crystal, space group, case, method, remark, result, experimental value
ScPa3N6, Cmc21, -, r2SCAN, -, NN Sc–N separation 2.10 Å; NN Pa–N separation 2.24 Å, -
YMg₂Au₃, "P3̄m1, No. 164", -, r2SCAN, -, ε_2^inter(3 eV) 7.5; ε_2^inter(5 eV) 4.3, -
TaO₂(100) (P4₂/mnm)/K₂Te(111) (Fm3̄m), -, -, r2SCAN+rVV10 with HSE06 band edges, this method failed a lab check: a barrier's change between two metals on one substrate, Schottky barrier Φ_n 0.798 eV; Schottky barrier Φ_p 1.98 eV, -
HfZnAl₂, "P4/mmm, No. 123", -, r2SCAN, -, ΔH_f -0.43 eV/atom, -
CaCu4Au, F-43m, -, r2SCAN, -, DOS at E_F with SOC 0.41 per eV per atom, -
MnFe₂Rh, "I4̄m2, No. 119", -, r2SCAN, -, ε_2^inter(0.5 eV) 48; ε_2^inter(0.75 eV) 46; ε_2^inter(1 eV) 38; ε_2^inter(1.25 eV) 44; ε_2^inter(1.5 eV) 36; ε_2^inter(2 eV) 29, -
hexagonal PtPb, -, -, r2SCAN, "metallic, and in good metals electrons carry most of the heat", B/G 3.18; longitudinal acoustic velocity 3.19 km s⁻¹; v_t 1.50 km s⁻¹; mean sound velocity v_m 1.69 km s⁻¹; Debye temperature 179 K; amorphous limit of the lattice thermal conductivity 0.43 W/m·K, -
ZrCoSi, "Pnma, No. 62", -, HISS, -, computed electronic band gap 0.00 eV, -
Sr₂ScUS₆, "P2₁/c, No. 14", -, r2SCAN, -, zz component of the Sr electric-field-gradient tensor in its principal axis system -3.00 ×10²¹ V/m²; η_Q(Sr) 0.22; absolute value of the nuclear quadrupole coupling constant of strontium 22.1 MHz; highest zero-field quadrupole resonance frequency of the Sr nuclei 3.68 MHz; zz component of the Sc electric-field-gradient tensor in its principal axis system 0.85 ×10²¹ V/m²; η_Q(Sc) 0.24, -
Rb₃Pr₂HoTe₆, "C2/m, No. 12", -, r2SCAN+rVV10, -, splitting of the top two valence bands 0.00 eV, -
yttrium oxytungstate, "P2₁2₁2₁, No. 19", -, Boltzmann equation in r2SCAN, -, "off-diagonal fraction κ_OD/κ_L at 300 K (BTE, r2SCAN) 13.32 %; ratio of maximum to minimum directional lattice thermal conductivity at 300 K from the Boltzmann transport equation with the r2SCAN functional 1.02; lowest directional κ_L at 300 K (r2SCAN, phonon BTE) 3.31 W/m·K; mean fractional phonon linewidth at T = 300 K from r²SCAN Boltzmann transport calculations 2.42 %; mean κ_lat at T = 300 K obtained by solving the phonon Boltzmann equation with r2SCAN force constants 3.35 W/m·K", -
MoNbAl₂, "P4/mmm, No. 123", -, HSE06, doubtful: it includes the strain energy of another functional's geometry, ΔH_f -0.23 eV/atom, -
lanthanum diiodide, "I4/mmm, No. 139", -, r2SCAN+rVV10, -, reflectance (λ = 450 nm) 13 %; reflectance (λ = 550 nm) 13 %; reflectance (λ = 633 nm) 15 %; reflectance (λ = 650 nm) 16 %, -
HgCrPoO₆, "C2/c, No. 15", -, r2SCAN, -, cohesive energy per atom 3.67 eV/atom; mass density 6.96 g/cm3; formation enthalpy with spin-orbit coupling -1.023 eV/atom, -
LISe, "Pna2₁, No. 33", -, DD-RSH-CAM with spin-orbit coupling, -, computed electronic band gap 3.17 eV, band gap = 2.86 eV
MgZn₂O₃, "Imm2, No. 44", "(010) face, outermost layer ZnO, subsurface MgO", r2SCAN, -, E_SS − E_V (filled surface states) 0.12 eV; directionally averaged tensile surface stress -1.2 N/m, -
Mg₂Fe₁₂P₇, "Pm, No. 6", -, r2SCAN, -, NN Fe–P separation 2.18 Å; NN Mg–P separation 2.71 Å, -
C₁₄H₂₂O₄, "P2₁, No. 4", -, r2SCAN+rVV10, -, ⟨V_Bader⟩(C) 7.4 Å^3; ⟨V_Bader⟩(H) 6.4 Å^3; ⟨V_Bader⟩(O) 14.2 Å^3, -
Ge₄Se₃S, "P1̄, No. 2", -, HSE06, -, computed smallest valence-to-conduction band separation at the same k-point 1.47 eV, -
tetragonal calcium tungsten oxide, -, [001] axis strained uniaxially by +1.5%, DD-RSH-CAM, -, computed electronic band gap 7.53 eV, -
corundum (aluminium oxide), -, Cl–Mg defect pair (Cl(O)–Mg(Al)), HSE06, -, total spin moment for q = +2 2 μ_B; total spin moment for q = 0 0 μ_B, -
NH4Ti(C2O4)2·2H2O, P6422, -, r2SCAN+U+rVV10 shifted to the HSE06 gap, -, static refractive index n(0) 1.63; electronic contribution to the dielectric constant 2.65; n(589 nm) 1.68; birefringence Δn at long wavelengths 0.033; birefringence (λ = 589 nm) 0.010; Abbe number (ν_d) 9.0, -
strontium selenate, "I4₁/amd, No. 141", -, r2SCAN, -, electron mass m* in the basal (ab) plane 0.55 mₑ; electron m* (∥ c) 0.54 mₑ, -
rutile-type calcium chloride, -, "(100) face, outermost layer Cl, subsurface Ca, from the bulk band edges", HSE06, -, surface IP 8.86 eV, -